Computed values

We ran rev-vdW-DF2 on S11 Se1 Ta4 (#6) and found that its cell volume V is 302.0 Å³, its number of formula units Z is 1 and its volume per atom is 18.88 Å³.
When Cd4 Po2 S1 Se1 (#82) is calculated with r²SCAN+rVV10, the unit cell volume (16 atoms) is 508.6 Å³ and the volume per atom is 31.79 Å³.
We ran DFT-LDA on powellite (calcium molybdenum oxide) and found that its unit cell volume is 293.7 Å³, its number of atoms in the cell is 24 and its volume per atom is 12.24 Å³.
When F6 Fe2 He1 (#225) is calculated with HSE06 hybrid DFT, the unit cell volume is 459.7 Å³ and the number of formula units Z is 4.